Computed values

AcRbS$_{2}$ in No. 166 by r2SCAN+rVV10 shifted to the HSE06 gap → refractive index in the long-wavelength limit 2.05, high-frequency dielectric constant 4.22, 589 nm refractive index 2.13, birefringence in the long-wavelength limit 0.086, birefringence Δn at 589 nm 0.103, ν$_{d}$ 18